Simulation summary

Crystal & Space group & Case & Theory & Remark & Result \\
\hline
trigonal Cd$_4$SSe$_2$Te & No. 156 & - & DFT (r2SCAN) & - & hole mass (harmonic mean over directions) 0.296 m_e \\
monoclinic Bi$_2$TeO$_6$ & No. 14 & - & DFT (r2SCAN) & without LO-TO splitting & highest zone-center phonon frequency 691 cm-1 \\
orthorhombic VMoRhPt & No. 47 & - & DFT (r2SCAN) & - & field gradient Vzz (V) 2.22 ×10²¹ V/m²; field gradient's asymmetry (V) 0.02; quadrupole coupling size (V) 2.79 MHz; highest NQR line (V) 0.597 MHz; field gradient Vzz (Mo) -1.03 ×10²¹ V/m² \\
NaGaPo2 & I4/mcm & - & r2SCAN+rVV10 & - & nearest neighbours (Ga–Po) 2.75 Å; nearest neighbours (Na–Na) 3.49 Å \\
tetragonal CaSc$_2$Ga$_9$ & No. 123 & - & DFT (r2SCAN) & - & mean Bader basin volume (Ca) 12.4 Å³; mean Bader basin volume (Sc) 11.4 Å³; mean Bader basin volume (Ga) 19.8 Å³ \\
rhombohedral Li$_3$Mn$_3$VS$_8$ & No. 166 & - & DFT (r2SCAN) & - & states at the Fermi level per eV per atom of its element (Mn 3d) 0.34; states at the Fermi level per eV per atom of its element (V 3d) 2.77; states at the Fermi level per eV per atom of its element (S 3p) 0.32 \\
Fe2GaO2(BO3) & Pbam & - & r2SCAN+U & - & mean Bader basin volume (Fe) 9.4 Å³; mean Bader basin volume (Ga) 7.1 Å³; mean Bader basin volume (B) 1.6 Å³; mean Bader basin volume (O) 12.2 Å³ \\
tetragonal Mg$_3$Au$_4$ & No. 139 & - & DFT (r2SCAN) & - & electrons per atom (filled shells, Au 5d) 9.8; band centre from the Fermi level (filled shells, Au 5d) -4.87 eV \\
Rb2SeBr4 & I4/mmm & - & hybrid DFT (HSE06) & - & computed smallest direct gap 2.965 eV \\
rhombohedral lithium hexafluorophosphate (LiPF$_6$) & No. 148 & n-type conduction & HSE06 + spin-orbit coupling & - & Seebeck coefficient at 600 K (doping 1e+18 per cm³) -546 μV/K; Seebeck coefficient at 600 K (doping 1e+19 per cm³) -349 μV/K; Seebeck coefficient at 600 K (doping 1e+20 per cm³) -165 μV/K; Seebeck coefficient at 600 K (doping 1e+21 per cm³) -46 μV/K \\
tetragonal Mg$_4$IrCu & No. 123 & neutral Mg antisite on the Cu site, vs. pure elements, 24 atoms/cell & optPBE-vdW & - & formation energy 0.69 eV \\
monoclinic KBN$_2$H$_6$ & No. 4 & n-type conduction & r2SCAN + spin-orbit coupling & - & highest power factor over relaxation time (300 K) 11 ×10¹⁰ W/(m K² s); highest power factor over relaxation time (600 K) 26 ×10¹⁰ W/(m K² s); highest power factor over relaxation time (900 K) 39 ×10¹⁰ W/(m K² s) \\
monazite-type strontium selenate & - & (001) surface, 6.9 Å thick layer & PBEsol+D3(BJ) & - & surface ionization energy 7.46 eV \\
tetragonal ScRhAu$_2$ & No. 123 & - & TM & - & volume 16.4 Å³/atom \\
orthorhombic FeRhPd$_2$ & No. 59 & - & DFT (r2SCAN) & - & nearest neighbours (Fe–Rh) 2.67 Å; nearest neighbours (Pd–Pd) 2.69 Å \\
TiN on H-terminated diamond(111) & - & - & r2SCAN with HSE06 band edges & this method failed its lab check & electron barrier 3.91 eV; hole barrier 1.39 eV \\